DFT results

## BaGaGeH in P3m1
HSE06 + SOC results
thermopower S (undoped, a direction, 600 K): -284 μV K⁻¹
thermopower S (undoped, a direction, 900 K): -227 μV K⁻¹
undoped c-axis Seebeck coefficient at 600 K: -326 μV K⁻¹
undoped c-axis Seebeck coefficient at 900 K: -257 μV K⁻¹

## BiAl2S4 in P4/nnc, Se on S's site, in the growth that favours it most
r²SCAN with HSE06 band edges results
remark: further charges may be stable
defect formation energy of the 0 charge state for E_F at the valence band edge: 0.02 eV

## BaSr3Pd2Ag6Ga8 in Fmm2
r2SCAN meta-GGA results
E_form: -0.40 eV atom⁻¹

## melt-quenched amorphous SiO2–La2O3–TiO2 (67.5 mol% SiO2, 25 mol% La2O3, 7.5 mol% TiO2)
r²SCAN+rVV10 results
remark: a learned potential made the glass
electronic contribution to the dielectric constant: 3.24
static dielectric constant: 13.4